trigonal Sc-Hf-Zr compound Sc4Hf3Zr2 (P3m1)
functional: r²SCAN
crystallographic density D_x: 7.00 g/cm^3

Rb10MnGa9O20(OH)4 (P1)
functional: r2SCAN+rVV10
crystallographic density D_x: 4.36 g/cm^3
energy above the convex hull of competing phases: 27 meV/atom
atomization energy per atom: 4.31 eV/atom

tetragonal HgZnTe2 (mercury zinc telluride) (I-42d)
functional: r2SCAN+rVV10
crystallographic density D_x: 6.94 g/cm^3
energy above the convex hull of competing phases: 3 meV/atom
atomization energy per atom: 2.20 eV/atom

orthorhombic MgSnN2
functional: r²SCAN
crystallographic density D_x: 5.10 g/cm^3
energy above the convex hull of competing phases: -111 meV/atom
atomization energy per atom: 4.14 eV/atom

rhombohedral La-Fe-Ir compound La2Fe5Ir12 (R-3m)
functional: r²SCAN
crystallographic density D_x: 15.83 g/cm^3
energy above the convex hull of competing phases: 92 meV/atom
atomization energy per atom: 6.39 eV/atom
density of states at the Fermi energy: 0.84 per eV per atom

hexagonal BaMgPt2O6 (barium magnesium platinum oxide) (P63/mcm)
functional: r²SCAN
crystallographic density D_x: 7.18 g/cm^3
energy above the convex hull of competing phases: 37 meV/atom
atomization energy per atom: 4.87 eV/atom

cubic CdO (cadmium oxide) (Fm-3m), -3% uniaxial strain along [001]
functional: r²SCAN
crystallographic density D_x: 8.250 g/cm^3
avg. NN distance r_NN: 2.282 Å
minimum first-shell coordination distance d_min of Cd: 2.282 Å
d_max from Cd to its first coordination shell: 2.380 Å
average lateral strain: 1.128 %
experimental value: unstrained CdO (Fm-3m): density = 8.15 g/cm³ (293 K, crystalline)

ThGeS (I4/mmm)
functional: r²SCAN
crystallographic density D_x: 8.28 g/cm^3
energy above the convex hull of competing phases: -92 meV/atom
atomization energy per atom: 5.83 eV/atom
density of states at the Fermi energy: 0.22 per eV per atom
experimental value: ThGeS (tetragonal, P4/nmm): density = 8.46 g/cm³ (powder, X-ray density)

Mn5Co3 (Im-3m)
functional: r²SCAN
crystallographic density D_x: 7.69 g/cm^3
energy above the convex hull of competing phases: 71 meV/atom
atomization energy per atom: 3.94 eV/atom
density of states at the Fermi energy: 0.16 per eV per atom

monoclinic AgSbSe2 (C2/c)
functional: r2SCAN+rVV10
crystallographic density D_x: 6.52 g/cm^3
experimental value: AgSbSe2 (halite, Fm-3m): density = 6.6 g/cm³

NbIn5Al (P2/m)
functional: r²SCAN
crystallographic density D_x: 7.03 g/cm^3
atomization energy per atom: 3.23 eV/atom
density of states at the Fermi energy: 0.37 per eV per atom

AgIn2AlAs2Te2 (P-4m2)
functional: r2SCAN+rVV10
crystallographic density D_x: 5.49 g/cm^3
energy above the convex hull of competing phases: 32 meV/atom
atomization energy per atom: 3.29 eV/atom

LaMn3AlN4 (P2/m)
functional: r²SCAN
crystallographic density D_x: 5.93 g/cm^3
energy above the convex hull of competing phases: 42 meV/atom
atomization energy per atom: 5.03 eV/atom
density of states at the Fermi energy: 0.15 per eV per atom

melt-quenched amorphous As–Te (13 at.% As and 87 at.% Te)
functional: r2SCAN+rVV10
dens.: 5.670 g/cm^3
Young's modulus (Y): 19.099 GPa
mean coordination number ⟨r⟩: 2.399
mean bond distance: 2.798 Å
E_form: 0.127 eV/atom

Sm2Hf2O7 pyrochlore
functional: r²SCAN
crystallographic density D_x: 8.62 g/cm^3
energy above the convex hull of competing phases: -39 meV/atom

cubic LiCu4Mg27O32 (lithium copper magnesium oxide) (Pm-3m)
functional: r2SCAN+U+rVV10
crystallographic density D_x: 4.03 g/cm^3

SrF2 (P4/nmm)
functional: r²SCAN
crystallographic density D_x: 4.63 g/cm^3
energy above the convex hull of competing phases: 81 meV/atom
atomization energy per atom: 5.34 eV/atom
experimental value: SrF2 (Fm-3m): density = 4.24 g/cm³ (theoretical full density), cohesive energy = 5.28 eV per atom (heats of formation)

trigonal Ba-Sn compound BaSn2 (P-3m1)
functional: HSEsol
crystallographic density D_x: 6.03 g/cm^3
energy above the convex hull of competing phases: -39 meV/atom

orthorhombic Pb4As2S6ICl (Pmn21)
functional: r2SCAN+rVV10
crystallographic density D_x: 6.08 g/cm^3
experimental value: Pb4As2S6ICl (mutnovskite, Pnma): density = 6.177 g/cm³ (calculated from X-ray cell)

InB2Al2P5 (C2221)
functional: r²SCAN
crystallographic density D_x: 3.266 g/cm^3
avg. NN distance r_NN: 2.194 Å
length of lattice vector a: 5.090 Å
b: 27.06 Å
unit-cell parameter c: 5.099 Å
avg. NN distance at the B site (4 neighbors): 2.098 Å

ScAl2B6 (P6/mmm)
functional: r²SCAN
crystallographic density D_x: 3.39 g/cm^3
energy above the convex hull of competing phases: 35 meV/atom
atomization energy per atom: 5.72 eV/atom
density of states at the Fermi energy: 0.16 per eV per atom

monoclinic La-Cu-Sn compound La3Cu2Sn4 (C2/m)
functional: r²SCAN
crystallographic density D_x: 7.23 g/cm^3

melt-quenched amorphous Si-Al-O-N (cation ratio Si:Al = 63:37, N/(N+O) = 0.24)
functional: r2SCAN+rVV10
remark: a learned potential made the glass
mass density ρ_m: 2.68 g/cm^3

orthorhombic Lu2ZrN2 (lutetium zirconium nitride) (Immm)
functional: r²SCAN
crystallographic density D_x: 10.00 g/cm^3
energy above the convex hull of competing phases: 122 meV/atom
atomization energy per atom: 6.32 eV/atom
density of states at the Fermi energy: 0.48 per eV per atom

triclinic BaGa2GeTe5 (P-1)
functional: r²SCAN
crystallographic density D_x: 5.07 g/cm^3
energy above the convex hull of competing phases: 25 meV/atom
atomization energy per atom: 3.28 eV/atom
density of states at the Fermi energy: 0.01 per eV per atom

orthorhombic Ti-Ir compound TiIr2 (Pnma)
functional: r²SCAN
crystallographic density D_x: 16.46 g/cm^3
avg. NN distance r_NN: 2.673 Å
length of lattice vector a: 5.421 Å
b: 3.886 Å
unit-cell parameter c: 8.279 Å
minimum distance from Ir to any other atom: 2.672 Å

trigonal AgCrP2S6 (P-31c)
functional: r²SCAN
crystallographic density D_x: 3.21 g/cm^3
energy above the convex hull of competing phases: 14 meV/atom
atomization energy per atom: 3.57 eV/atom

orthorhombic BaAg2GeS4 (I222)
functional: r²SCAN
crystallographic density D_x: 4.81 g/cm^3
energy above the convex hull of competing phases: -35 meV/atom
atomization energy per atom: 3.87 eV/atom
experimental value: BaAg2GeS4 (tetragonal, I-42m): density = 4.898 g/cm³ (calculated from X-ray cell)

trigonal LiLuS2 (lithium lutetium sulfide) (P-3m1)
functional: HSE
crystallographic density D_x: 5.161 g/cm^3
avg. NN distance r_NN: 2.695 Å
length of lattice vector a: 3.783 Å
unit-cell parameter c: 6.387 Å
avg. NN distance at the Lu site (6 neighbors): 2.685 Å

Ge8S3Se4Te (P4/mmm)
functional: r²SCAN
crystallographic density D_x: 5.324 g/cm^3
avg. NN distance r_NN: 2.710 Å
length of lattice vector a: 3.956 Å
unit-cell parameter c: 22.33 Å
avg. NN distance at the Ge site (6 neighbors): 2.796 Å

monoclinic KV4O10F (Cm)
functional: r²SCAN
crystallographic density D_x: 2.87 g/cm^3
energy above the convex hull of competing phases: 36 meV/atom
atomization energy per atom: 5.58 eV/atom

hexagonal Cd4In2O7 (cadmium indium oxide) (P63/mmc)
functional: r²SCAN
crystallographic density D_x: 6.66 g/cm^3
energy above the convex hull of competing phases: 97 meV/atom
atomization energy per atom: 3.63 eV/atom